First-principles data

Crystal & Symmetry & Theory & Result \\
\hline
TmRh4B4 & P42/nmc & DFT (r2SCAN) & main component V$_{zz}$ of the EFG tensor at Rh -2.98 ×10²¹ V/m²; EFG asymmetry parameter η at the Rh site 0.47; main component V$_{zz}$ of the EFG tensor at B -0.43 ×10²¹ V/m²; EFG asymmetry parameter η at the B site 0.44; magnitude of C$_{Q}$(B) 0.422 MHz; highest-frequency B NQR line 0.218 MHz \\
cubic AgCl$_{6}$LuRb$_{2}$ & Fm$\bar{3}$m, #225 & r2SCAN+rVV10 & main component V$_{zz}$ of the EFG tensor at Rb 0.00 ×10²¹ V/m²; main component V$_{zz}$ of the EFG tensor at Ag 0.00 ×10²¹ V/m²; main component V$_{zz}$ of the EFG tensor at Lu 0.00 ×10²¹ V/m²; main component V$_{zz}$ of the EFG tensor at Cl 5.89 ×10²¹ V/m²; EFG asymmetry parameter η at the Cl site 0.00; magnitude of C$_{Q}$(Cl) 11.6 MHz \\